{"compound": "N9ScTi9", "space_group": "P-1", "method": "r²SCAN+DMFT at 600 K with no U on the anions", "weight of the conductivity under 0.5 eV by DMFT, as a share of the bands' [%]": 100, "daylight transmittance of a 10 nm film by DMFT [%]": 43.5, "solar absorptance of a metal's flat surface by DMFT [%]": 35, "absorption coefficient at 633 nm by DMFT [per μm]": 65.8, "reflectance at 633 nm by DMFT [%]": 65, "paramagnet's gap in DMFT's optics [eV]": 0.0}